Compound, Space group, Functional, Result
ordered CdTe0.75Se0.25, "P-43m, #215", BLYP, conventional cell volume (8 atoms) 287.2 Å³
ordered LuSe0.75S0.25, "Pm-3m, #221", rev-vdW-DF2, conventional cell volume 170.4 Å³; number of atoms in the cell 8; volume per atom 21.30 Å³
N1 W1, "C2/m, #12", vdW-DF-cx, conventional cell volume 86.91 Å³; number of atoms in the cell 8; volume per atom 10.86 Å³
In1 Rh3, "Pm-3m, #221", PBEsol, conventional cell volume 59.40 Å³; number of atoms in the cell 4; volume per atom 14.85 Å³
Au1 Cs4 O2 Rb1 Se1, "P4/mmm, #123", PBEsol, conventional cell volume 315.4 Å³; number of formula units Z 1
Fe1 Ga1 Ge1, "P4/nmm, #129", SevenNet-l3i5 (machine-learned potential), conventional cell volume 89.24 Å³; number of formula units Z 2; volume per atom 14.87 Å³
Ni4 Rh1 Ta1 Te2, "I4/mmm, #139", r2SCAN, conventional cell volume (Z = 2) 280.8 Å³; volume per atom 17.55 Å³
F10 Fr4 Mn3, "I4/mmm, #139", r2SCAN+U, conventional cell volume (34 atoms) 628.0 Å³